First-principles data

Task: estimate the r2SCAN+rVV10 result for MgUI6 in P-31m.
Answer: unit cell volume (Z = 1) 330.6 Å³